Simulation summary

Compound	Symmetry	Method	E_f [eV per atom]
rhombohedral I₆In₂NpRb	R3, rhombohedral	r2SCAN+rVV10	-1.06
tetragonal EuIr₂Si₂	I4/mmm, tetragonal	HSE	-1.04
KPuCl5	C2/c	r2SCAN+U	-2.09
monoclinic ScSn₄Y₂Zr	Cm, monoclinic	MS-B86bl	-0.71
rhombohedral AlS₈Ti₄	R3̄m, rhombohedral	r²SCAN	-1.47
LuYO3	P21/m	MACE-MPA-0 (machine-learned potential)	-3.59
orthorhombic BaSrTe₃Zn	Pnma, orthorhombic	r2SCAN+rVV10	-1.52
cubic Ba₂MnO₆Pu	Fm3̄m, cubic	r2SCAN+U	-2.98